| compound | space group | system | method | remark | result |
|---|---|---|---|---|---|
| Li$_{3}$Na$_{3}$Po$_{2}$Te | Imm2, #44 | - | DFT (r2SCAN) | - | mean electronic relative permittivity 4.606; long-wavelength refractive index (mean over directions) 2.146 |
| Cd2HgSeTe2 | Cmc21 | (010) surface, 3.9 Å film | PBEsol+D3 | - | surface electron affinity 3.75 eV |
| HgMgSe$_{4}$Zn$_{2}$ | I-42m, #121 | - | r2SCAN+rVV10 | without LO-TO splitting | highest zone-center phonon frequency 314 cm⁻¹ |
| Na$_{3}$O$_{3}$Sb | I-43m, #217 | magnesium at the sodium position | hybrid DFT (HSE06) | further charges may be stable | transition level above valence band (+1/0) 3.34 eV; transition level below conduction band (+1/0) 0.75 eV |